Within r²SCAN, Al2Ti2SnGeSiO13 (P3) is found to have a maximum electromechanical coupling coefficient k_t² of 0.2 %, a piezoelectric charge coefficient d33 along the direction of its maximum of 0.8 pC/N, a highest longitudinal piezoelectric stress constant of 0.22 C m⁻², a maximum effective transverse piezoelectric coefficient e31,f of 0.16 C m⁻², a maximum piezoelectric voltage constant g33 of 11.9 mV m/N and a maximum energy harvesting figure of merit e31,f²/ε of 0.2 GPa.